formula	space group	theory	valence spin splitting [meV]	valence spin splitting coefficient α [eV Å]	conduction spin splitting [meV]	conduction spin splitting coefficient α [eV Å]
AgPtGaO4	Imma	r2SCAN+SOC	0.00	0.00	0.00	0.00